MgMo2Si2 (001) (P4/mbm, no. 127), half a layer of MgSi2 termination above 2 Mo by DFT-r2SCAN -> γ_surf 2.67 J m⁻²
Sr2CdP2 (Cmc21), (011) surface by DFT-r2SCAN -> γ_surf 0.78 J m⁻²
silver nitrite (100) (Imm2, no. 44), AgNO2 termination above AgNO2 by r2SCAN+rVV10 -> γ_surf 0.28 J m⁻²
K6AsBi (11-20) (P-6m2, no. 187), 14.9 Å film by PET-OMat-S (machine-learned potential) -> γ_surf 0.19 J m⁻²
ZrCuAu (211) (I4mm, no. 107) by DFT-r2SCAN -> γ_surf 1.67 J m⁻²
VO(NO3)3 (111) (P2_1/c, no. 14) by r2SCAN+rVV10 -> γ_surf 0.14 J m⁻²
YSc2O4 (023) (Cmcm, no. 63) by r2SCAN+rVV10 -> γ_surf 1.47 J m⁻²
MgHg2Se3 (100) (Imm2, no. 44), MgHg2Se3 termination above MgHg2Se3 by r2SCAN+rVV10 -> γ_surf 0.41 J m⁻²